Simulation summary

Nb₂Se₅ (space group I4/mmm)
functional: SevenNet-0 (machine-learned potential)
cell volume V (14 atoms): 572.5 Å³
volume per atom: 40.89 Å³

HgCd₂S₃ (space group P3m1)
functional: DFT (PBEsol)
cell volume V: 299.3 Å³
number of formula units Z: 2

lead sulfide (space group P6₃/mmc)
functional: DFT-LDA
cell volume V (4 atoms): 101.5 Å³
volume per atom: 25.37 Å³

ZrCuTlS₃ (space group Cmcm)
functional: r²SCAN+rVV10
cell volume V (Z = 4): 507.6 Å³

Ba2RuNbO6 (space group P4/mmm)
functional: DFT (PBEsol)
cell volume V: 130.6 Å³
number of atoms in the cell: 10

AlZr (space group P4/mmm)
functional: r2SCAN meta-GGA
cell volume V (2 atoms): 38.46 Å³

Ni₂Pd₂SiGe₃ (space group Pm)
functional: DFT (PBEsol)
cell volume V: 113.5 Å³
number of formula units Z: 1

lithium selenide (space group Pn3̄m)
functional: DFT (PBEsol)
remark: doubtful
cell volume V (Z = 2): 164.1 Å³

Cu2CdSnTe4 (space group I-42m)
functional: r2SCAN meta-GGA
cell volume V (Z = 2): 484.2 Å³

Ge₂OF₅ (space group C2)
functional: r²SCAN+rVV10
cell volume V (Z = 2): 193.3 Å³

PbCu₂O₂ (space group C2/c)
functional: SCAN
cell volume V (20 atoms): 297.6 Å³

VCu₃Te₃Se (space group R3m)
functional: HSE06 hybrid DFT
cell volume V (hexagonal axes): 616.8 Å³
number of formula units Z: 3
volume per atom: 25.70 Å³